Calculated properties

Q: What does r2SCAN+D4 give for PbB4O7 in Pmn21?
A: The volume of the conventional unit cell is 204.0 Å³, the number of atoms in the cell is 24 and the volume per atom is 8.500 Å³.

Task: estimate the r²SCAN result for YNaSeTe in R3m.
Answer: volume of the conventional unit cell (hexagonal axes) 342.2 Å³ and number of atoms in the cell 12